DFT results

crystal  symmetry  method  result
NiMnO2F2  P2/c, No. 13  r²SCAN+U  unit-cell volume 121.3 Å³; number of formula units Z 2
MgAuSb  F-43m, No. 216  SevenNet-l3i5 (machine-learned potential)  unit-cell volume 281.4 Å³; number of formula units Z 4
β-NiAl  -  DFT (PBE)  unit cell volume 24.22 Å³; number of formula units Z 1
Ca2Cu3Mn3Tc8O24  P-4m2, No. 115  r²SCAN+U  volume of the unit cell 430.8 Å³; number of atoms in the cell 40
Ta3Rh4In  Pmma, No. 51  r2SCAN meta-GGA  unit-cell volume 253.6 Å³; number of formula units Z 2
ScPdAu  Cmcm  r2SCAN meta-GGA  unit-cell volume 213.1 Å³; number of atoms in the cell 12
Ba4Sr6PdAu  Pmmm, No. 47  DFT (PBEsol)  volume of the conventional unit cell 582.1 Å³; number of formula units Z 1
TiPd5Sb  P4/mmm  DFT-LDA  unit cell volume 112.0 Å³; number of atoms in the cell 7